Computed values

r2SCAN meta-GGA gives Y2Ni3IrAs4 in P-4m2 an Ir-site μ_spin magnitude (incl. SOC) of 0.17 μB.
r2SCAN+U+rVV10 predicts that Rb₂NaVI₆ in C2/m has a V-site μ_spin magnitude (incl. SOC) of 2.03 μB and a total spin magnetization with SOC of 2.01 μB per formula unit.
r2SCAN meta-GGA predicts that Li3Sc3USe8 in R-3m has a U-site μ_spin magnitude (incl. SOC) of 1.79 μB.
r2SCAN meta-GGA gives K2Os3WO12 in Cm an Os-site μ_spin magnitude (incl. SOC) of 0.87 μB.
r2SCAN meta-GGA gives Y3Ni8Ir in R-3m a Ni-site μ_spin magnitude (incl. SOC) of 0.37 μB and a total spin magnetization with SOC of 2.31 μB per formula unit.
r2SCAN meta-GGA gives Ra2Cu2NpS5 in C2/m a Np-site μ_spin magnitude (incl. SOC) of 2.84 μB.
r2SCAN+rVV10 gives EuGe2I6 in C2/m a Eu-site μ_spin magnitude (incl. SOC) of 6.88 μB and a total spin magnetization with SOC of 6.98 μB per formula unit.
r2SCAN+rVV10 predicts that NaPaI4 in C2/m has a Pa-site μ_spin magnitude (incl. SOC) of 1.50 μB and a total spin magnetization with SOC of 1.94 μB per formula unit.
r2SCAN meta-GGA predicts that TlPuO₄ in P2₁/c has a Pu-site μ_spin magnitude (incl. SOC) of 0.90 μB.
r2SCAN+U predicts that CoFeSb₄O₁₂ in Cmmm has a Co-site μ_spin magnitude (incl. SOC) of 2.61 μB and a Fe-site μ_spin magnitude (incl. SOC) of 3.47 μB.
r2SCAN meta-GGA gives VNiPt₂ in P4/mmm a V-site μ_spin magnitude (incl. SOC) of 1.54 μB, a Ni-site μ_spin magnitude (incl. SOC) of 0.32 μB and a total spin magnetization with SOC of 1.18 μB per formula unit.
r2SCAN+rVV10 predicts that NiTe in P4/nmm has a Ni-site μ_spin magnitude (incl. SOC) of 0.42 μB.
r2SCAN meta-GGA predicts that FrRb₂PtO₄ in Immm has a Pt-site μ_spin magnitude (incl. SOC) of 0.82 μB and an O-site μ_spin magnitude (incl. SOC) of 0.38 μB.
r2SCAN+rVV10 gives Cr₂PaSe₆ in C2/m a Cr-site μ_spin magnitude (incl. SOC) of 2.83 μB and a total spin magnetization with SOC of 5.55 μB per formula unit.
r2SCAN meta-GGA predicts that MgNiIrAl in F-43m has a Ni-site μ_spin magnitude (incl. SOC) of 0.35 μB.
r2SCAN meta-GGA predicts that Li₂PaUO₆ in R-3 has a U-site μ_spin magnitude (incl. SOC) of 0.84 μB and a total spin magnetization with SOC of 0.94 μB per formula unit.